First-principles data

DFT (PBEsol) gives Ru$_{3}$Ni (Pmm2, no. 25) a density of states within about 0.2 eV of the Fermi level of 0.999 states/eV per atom, a mean Fermi velocity of 3.576 10⁵ m/s, a shear modulus (Hill average) of 153.2 GPa, a Young's modulus (Hill average) of 395.9 GPa, a Drude plasma energy (mean over directions) of 5.970 eV and a resistivity times mean free path, ρλ (mean over directions) of 6.265 10⁻¹⁶ Ω m².

r2SCAN meta-GGA gives copper(II) carbodiimide (R$\bar{3}$m, no. 166) (-1.5% strain applied along the [0001] axis) a density of states within about 0.2 eV of the Fermi level of 0.473 states/eV per atom, a mean Fermi velocity of 3.997 10⁵ m/s, an energy relative to the unstrained cell of 2.160 meV/atom and a uniaxial stress, positive in tension of -4.490 GPa.